First-principles data

Formula & Space group & Method & Result \\
\hline
Sr$_{6}$P$_{2}$ON & C2/m, monoclinic & r2SCAN+rVV10 & energy above hull 107 meV/atom; cohesive energy 4.02 eV/atom; states at Fermi level 0.26 per eV per atom; unenhanced Sommerfeld coefficient 6.1 mJ/(mol K²); density 4.15 g/cm³ \\
SnGa$_{12}$Mg$_{3}$ & P4/mmm, tetragonal & r2SCAN & energy above hull 116 meV/atom; cohesive energy 2.63 eV/atom; states at Fermi level 0.35 per eV per atom; unenhanced Sommerfeld coefficient 13.1 mJ/(mol K²); density 5.76 g/cm³; formation energy with spin-orbit coupling 0.027 eV/atom \\